DFT results

When an Ag<sub>Cu</sub> center in CuHg<sub>2</sub>GaTe<sub>4</sub> [I-42m, #121] (1 in 4) is calculated with r2SCAN+rVV10, the computed energy separation between the highest filled and lowest empty states is 0.108 eV.